First-principles data

La3CuGeSe7 (space group P6_3), V_Se, Wyckoff site 6c, atomic coordinates 0.1, 0.58, 0.26
functional: r²SCAN+rVV10 with HSE06 band edges
remark: further charges may be stable
ZPL energy for electron capture by the +2 charge state: 1.50 eV
classical NMP barrier (e⁻ capture, initial charge state +2): 0.08 eV

Ba3P6O6N8 (space group P-3), C_N, Wyckoff 2d, x = 1/3, y = 2/3, z = 0.57
functional: r²SCAN with HSE06 band edges
remark: further charges may be stable
ZPL energy for electron capture by the 0 charge state: 4.61 eV
mean phonon energy ħω for electron capture at q = 0: 94 meV
vertical emission energy for radiative electron capture by the 0 state: 3.55 eV

CaMg3(CO3)4 (space group R32), interstitial O
functional: r²SCAN with HSE06 band edges
remark: further charges may be stable
ZPL energy for electron capture by the -1 charge state: 3.78 eV
mean phonon energy ħω for electron capture at q = -1: 95 meV

chalcopyrite BeGeP2, Co_Ge
functional: r²SCAN with HSE06 band edges
ZPL energy for electron capture by the 0 charge state: 0.96 eV
Franck–Condon shift for electron capture at charge 0: 0.22 eV
mean phonon energy ħω for electron capture at q = 0: 39 meV
lower bound on the Huang–Rhys factor S for electron capture in charge state 0: 5.7
classical NMP barrier (e⁻ capture, initial charge state 0): 0.62 eV
vertical emission energy for radiative electron capture by the 0 state: 0.74 eV

SrCa4O5 (space group C2/m), O_i
functional: r²SCAN with HSE06 band edges
ZPL energy for hole capture by the -2 charge state: 3.05 eV
Franck-Condon shift dFC for capture of a hole by a center of charge -2: 1.24 eV
⟨ħω⟩ (h⁺ capture, initial q = -2): 47 meV
Huang–Rhys factor (lower bound) for hole capture in the -2 charge state: 26.4
classical barrier for nonradiative hole capture in charge state -2: 0.66 eV
PL peak position for radiative hole capture by the -2 charge state: 1.81 eV

YPS4 (space group I4_1/acd), Cl_S, Wyckoff position 32g (0.09, 0.11, 0.0)
functional: r²SCAN with HSE06 band edges
remark: further charges may be stable
ZPL energy for hole capture by the -1 charge state: 1.83 eV
Franck-Condon shift dFC for capture of a hole by a center of charge -1: 0.76 eV
⟨ħω⟩ (h⁺ capture, initial q = -1): 30 meV
Huang–Rhys factor (lower bound) for hole capture in the -1 charge state: 25.8
classical barrier for nonradiative hole capture in charge state -1: 0.37 eV
PL peak position for radiative hole capture by the -1 charge state: 1.07 eV

HfV2O7 (space group Pa-3), O_i
functional: r²SCAN with HSE06 band edges
ZPL energy for electron capture by the +1 charge state: 2.59 eV
Franck–Condon shift for electron capture at charge +1: 1.30 eV
vertical emission energy for radiative electron capture by the +1 state: 1.30 eV
emission linewidth at 300 K for electron capture by the +1 charge state: 0.77 eV

YAG (Y3Al5O12), Zr_Al, site 16a: 0 0 0
functional: DD-RSH-CAM
remark: further charges may be stable
ZPL energy for hole capture by the 0 charge state: 7.19 eV
Franck-Condon shift dFC for capture of a hole by a center of charge 0: 1.33 eV
⟨ħω⟩ (h⁺ capture, initial q = 0): 65 meV
Huang–Rhys factor (lower bound) for hole capture in the 0 charge state: 20.4
classical barrier for nonradiative hole capture in charge state 0: 6.49 eV
PL peak position for radiative hole capture by the 0 charge state: 5.87 eV

Sr5Ga6O14 (space group P21/c), interstitial Ga
functional: r²SCAN with HSE06 band edges
remark: further charges may be stable
ZPL energy for electron capture by the +2 charge state: 2.55 eV
Franck–Condon shift for electron capture at charge +2: 1.68 eV
mean phonon energy ħω for electron capture at q = +2: 36 meV
lower bound on the Huang–Rhys factor S for electron capture in charge state +2: 47.0
classical NMP barrier (e⁻ capture, initial charge state +2): 0.11 eV
vertical emission energy for radiative electron capture by the +2 state: 0.86 eV

Ba4Ti3O10 (space group Fmm2), F_O, Wyckoff site 8c, atomic coordinates 0, 0.2, 0.52
functional: r²SCAN with HSE06 band edges
ZPL energy for hole capture by the 0 charge state: 3.37 eV
Franck-Condon shift dFC for capture of a hole by a center of charge 0: 0.45 eV
⟨ħω⟩ (h⁺ capture, initial q = 0): 56 meV
Huang–Rhys factor (lower bound) for hole capture in the 0 charge state: 8.2
classical barrier for nonradiative hole capture in charge state 0: 4.68 eV
PL peak position for radiative hole capture by the 0 charge state: 2.91 eV

sphalerite ZnTe, Te_Zn
functional: r²SCAN+rVV10 with HSE06 band edges
ZPL energy for hole capture by the -1 charge state: 1.42 eV
⟨ħω⟩ (h⁺ capture, initial q = -1): 9 meV

Ca2V2O7 (space group C2/m), V on Ca's site
functional: r²SCAN with HSE06 band edges
ZPL energy for electron capture by the +2 charge state: 2.47 eV
Franck–Condon shift for electron capture at charge +2: 0.68 eV
mean phonon energy ħω for electron capture at q = +2: 84 meV
lower bound on the Huang–Rhys factor S for electron capture in charge state +2: 8.2
classical NMP barrier (e⁻ capture, initial charge state +2): 1.16 eV
vertical emission energy for radiative electron capture by the +2 state: 1.79 eV